Simulation summary

1. Fe2InTaO6 in R3: DFT-LDA total magnetic moment per atom 0.0 μ_B/atom
2. V4N5 in P63/mmc: DFT (PBEsol) (remark: the magnetic order is undecided) total magnetic moment per atom 0.0 μ_B/atom
3. Co<sub>4</sub>(SeO<sub>3</sub>)<sub>3</sub>Cl<sub>2</sub> in Pnma: r²SCAN+U total magnetic moment per atom 0.0 μ_B/atom
4. Fe<sub>4</sub>Rh<sub>2</sub>GaSi in P-4m2: DFT (r2SCAN) total magnetic moment per atom 1.3 μ_B/atom
5. NiPtAu<sub>2</sub> in P4mm: DFT (r2SCAN) total magnetic moment per atom 0.0 μ_B/atom
6. CuSb<sub>2</sub>F<sub>12</sub> in P-1: r²SCAN+U+rVV10 total magnetic moment per atom 0.0 μ_B/atom
7. monoclinic WO<sub>2</sub>: hybrid DFT (HSE06) total magnetic moment per atom 0.0 μ_B/atom
8. Co<sub>2</sub>PdAl<sub>3</sub> in P-3m1: DFT (r2SCAN) total magnetic moment per atom 0.3 μ_B/atom
9. LaB3O6 in C2/c: r²SCANh total magnetic moment per atom 0.0 μ_B/atom
10. La2Mn3IrSi4 in P-4m2: DFT (r2SCAN) total magnetic moment per atom 0.4 μ_B/atom
11. cubic MnCa2H6 in Fm-3m: DFT (r2SCAN) total magnetic moment per atom 0.0 μ_B/atom
12. bcc Ta: DFT (r2SCAN) total magnetic moment per atom 0.0 μ_B/atom